{"formula": "(BrCl)(ICl)", "sg": "Cm", "xc": "r2SCAN+D4", "volume of the conventional unit cell [Å³]": 257.0, "number of formula units Z": 2}